{"compound": "NbSn2Se2S4", "space_group": "C2/m", "system": "+1.5% biaxial strain in the (001) plane", "method": "HSE06+D3(BJ)", "calculated band gap [eV]": 0.00}
{"compound": "C₉H₁₁N₃O₃S₂", "space_group": "P1̄, #2", "method": "HSE06", "calculated band gap [eV]": 4.15}
{"compound": "Ge₂Bi₂Te₃Se₃", "space_group": "Cm, #8", "method": "GW (G₀W₀@r²SCAN)", "calculated band gap [eV]": 0.87}
{"compound": "TlInO₂", "space_group": "Ima2, #46", "method": "mBJ", "calculated band gap [eV]": 2.70}